[rVV10] GeS (Ibam): unit cell volume (16 atoms) = 373.4 Å³
[r²SCAN+D3(BJ)] C6H10ClNPbS2 (P-1, no. 2): conventional cell volume = 488.9 Å³, number of atoms in the cell = 42
[r2SCAN] U2N2S (P-3m1, no. 164): cell volume V (Z = 1) = 84.85 Å³
[r2SCAN] Sc3HfPt4 (Pmmm): volume of the unit cell = 143.6 Å³, number of formula units Z = 1, volume per atom = 17.95 Å³
[r2SCAN] FeGaSiO5 (Pnma): cell volume V = 369.9 Å³, number of formula units Z = 4, volume per atom = 11.56 Å³
[PBEsol] AgAu2Sn (Cmc21): conventional cell volume (16 atoms) = 304.3 Å³, volume per atom = 19.02 Å³
[HSE06] Sr4CuAuAs2 (P4/mmm, no. 123): volume of the conventional unit cell = 219.5 Å³, number of atoms in the cell = 8, volume per atom = 27.44 Å³
[r2SCAN] In3P2As (Imm2, no. 44): unit cell volume = 319.4 Å³, number of formula units Z = 2